First-principles data

We ran DFT-r2SCAN on NiSi2 (Fm-3m) and found that its highest Γ-point phonon frequency without LO–TO splitting is 329 cm-1, its minimum optical vibrational frequency is 318 cm-1 and its phonon ω_rms is 264 cm-1. When Ti3B4C (R-3m, no. 166) is calculated with DFT-r2SCAN, the highest Γ-point phonon frequency without LO–TO splitting is 898 cm-1, the minimum optical vibrational frequency is 230 cm-1 and the phonon ω_rms is 539 cm-1.